platinum silver silicide (Pt<sub>5</sub>AgSi) (P4/mmm); DFT (r2SCAN); median phonon energy weighted by contribution to the resistivity at 77 K 10 meV
beryllium chloride (BeCl<sub>2</sub>) (P4<sub>2</sub>/nmc); hybrid DFT (HSE06); calculated lowest direct bandgap 7.06 eV
FeTa2Se6 (C2/m); r²SCAN+rVV10; magnetic moment 0.00 μ_B/atom
Hg<sub>6</sub>ZnS<sub>2</sub>Se<sub>5</sub> (R3m), shear strain of +2.25% between the [0001] and [1-100] directions; DFT (PBEsol); lowest optical-branch frequency at the BZ center (negative for an imaginary mode) 14.14 cm-1